Calculated properties

crystal	method	cell volume [Å³]	number of atoms in the cell	volume per atom [Å³]
hcp Hf	revTPSS	43.44	2	21.72